Simulation summary

MoMn5 (F-43m, No. 216) was studied in r²SCAN, where its total magnetic moment equals 0.00 μB per formula unit. Within r2SCAN+rVV10, Tl2AlF5 (P4/mmm, No. 123) is found to have a total magnetic moment of 0.00 μB per formula unit.